DFT results

hafnium aluminum nitride Hf$_6$Al$_6$N (#227)
functional: r2SCAN meta-GGA
vib. free energy (50 K): 41 meV per atom
vib. free energy (100 K): 39 meV per atom
vib. free energy (200 K): 24 meV per atom
vib. free energy (298 K): 0.0 meV per atom
vib. free energy (600 K): -116 meV per atom
vib. free energy (1000 K): -328 meV per atom

sodium oxide NaO$_3$ (#44)
functional: HSE06 hybrid DFT
remark: without LO-TO splitting
top zone-centre optical mode: 1151 1/cm

strontium nickel bismuth oxide Sr$_3$NiBi$_2$O$_9$ (#164)
functional: r2SCAN meta-GGA
volume: 14 Å³ per atom

yttrium palladium aluminum silicide Y$_2$PdAl$_6$Si$_4$ (#166)
functional: r2SCAN meta-GGA
average Bader volume of Y: 16.3 Å^3
average Bader volume of Pd: 35.2 Å^3
average Bader volume of Al: 8.2 Å^3
average Bader volume of Si: 33.8 Å^3

LaMnAs2 (P4/nmm)
functional: r2SCAN meta-GGA
abs(C$_Q$) for Mn: 8.16 MHz
Mn NQR frequency ν$_{NQR}$ (highest line): 2.40 MHz

Ru-Rh-Al compound RuRhAl$_2$ (#225), spin-orbit: if heavy
functional: phonons alone in r2SCAN, at 300 K
phonon-limited electrical resistivity at room temperature (r2SCAN, including any spin-orbit correction): 2.72 μΩ·cm
electron mean free path λ at room temperature (r2SCAN, with any SOC correction): 41.8 nm

Ag$_2$GaGeS$_4$ (#82)
functional: r2SCAN meta-GGA
distance between the nearest gallium and sulfur atoms: 2.29 Å
distance between the nearest germanium and sulfur atoms: 2.42 Å
distance between the nearest silver and sulfur atoms: 2.54 Å

SrPtTeO$_6$ (#149), under biaxial strain of -1.5% in the (0001) plane
functional: HSE06+BSE
E$_X$ (lowest bright state): 3.790 eV